## periclase (magnesium monoxide), B incorporated on the Mg sublattice complexed with interstitial H (B_Mg–H_i)
HSE06 results
transition level (2+/0) above E_v: 3.32 eV
transition level (2+/0) below E_c: 3.22 eV

## Ti2Nb7WTe4Se12 (space group P-6m2), double counting: fixed, kelvin: 600
PBEsol+DMFT at 600 K with a fixed double counting results
proportion of states on the magnetic ions at the poorer edge of the DMFT band gap, defined as 0 if the gap is absent or set by a broad band: 0.00 %

## oxygen (space group C2/m), under 1.5 GPa pressure
r²SCAN+D3(BJ) results
remark: doubtful
CBM effective mass: 1.24 m_e

## AsSeBr (space group P6_3mc)
r²SCAN+D3(BJ) results
elastic stiffness c13: 10.56 GPa
elastic stiffness c33: 32.39 GPa
elastic stiffness c44: 9.09 GPa
Poisson's ratio (Hill): 0.262

## Ag2CoPdF6 (space group P-1)
r²SCAN+U results
T_N: 5.9 K
molecular-field ordering temperature: 7.9 K
Weiss constant θ: 5.4 K
magnon bandwidth W: 2.5 meV
maximum spin-wave velocity: 0.46 km/s
minimum spin-wave velocity: 0.16 km/s

## TaCl5 (space group C2/m)
revPBE results
remark: it relaxed far from the starting structure
heat of formation: -1.36 eV/atom
experiment: formation enthalpy -1.484 eV/atom (monoclinic, 298 K)

## TiWMoO8 (space group P21)
r²SCAN+rVV10 results
crystallographic density D_x: 5.96 g/cc
E_hull (compound itself excluded from the hull): 19 meV atom⁻¹
cohesive energy of the solid: 6.34 eV/atom

## La3In5O12 (space group Ia-3d)
r²SCAN results
CBM effective mass: 0.34 m_e